DFT results

[r²SCAN] LaPt3Sb (I4mm, #107): field gradient Vzz (La) = 5.42 ×10²¹ V/m², field gradient's asymmetry (La) = 0.00, quadrupole coupling size (La) = 27.0 MHz, highest NQR line (La) = 5.79 MHz, field gradient Vzz (Sb) = -4.70 ×10²¹ V/m², field gradient's asymmetry (Sb) = 0.00
[r²SCAN] LaIrBN (P4/nmm): field gradient Vzz (La) = -10.4 ×10²¹ V/m², field gradient's asymmetry (La) = 0.00, quadrupole coupling size (La) = 52.0 MHz, highest NQR line (La) = 11.1 MHz, field gradient's asymmetry (B) = 0.00